Calculated properties

1. FeCo₆Si₃ [P2₁/m]: DFT (r2SCAN) log moment slope with log volume 0.50, hydrostatic bulk modulus 232 GPa
2. MnBAsO [Pmc21]: DFT (r2SCAN) log moment slope with log volume 0.23, hydrostatic bulk modulus 53.7 GPa
3. Ti5WAl2 [I4/mmm]: DFT (r2SCAN) log moment slope with log volume 1.02, hydrostatic bulk modulus 133 GPa
4. PrMgNi₄ [F-43m]: DFT (r2SCAN) (remark: 4f moments left out) log moment slope with log volume 2.58, hydrostatic bulk modulus 123 GPa
5. Y2IrO6 [P21/c]: DFT (r2SCAN) log moment slope with log volume 0.21, hydrostatic bulk modulus 48.8 GPa
6. Fe₅B₆ [Cmmm]: DFT (r2SCAN) log moment slope with log volume 2.00, hydrostatic bulk modulus 238 GPa
7. VPt₉In₂ [P4/mmm]: DFT (r2SCAN) log moment slope with log volume 2.00, hydrostatic bulk modulus 229 GPa
8. MoCrIr₆ [P-6m2]: DFT (r2SCAN) log moment slope with log volume 2.75, hydrostatic bulk modulus 335 GPa